DFT results

formula & symmetry & theory & refractive index at long wavelengths & electronic permittivity & refractive index at 589 nm & birefringence at long wavelengths & onset of direct absorption at 1 per μm [eV] \\
\hline
Li2LaPuSe4 & P2/m & r2SCAN+rVV10 shifted to the HSE06 gap & 2.45 & 6.02 & 2.70 & 0.181 & 2.26 \\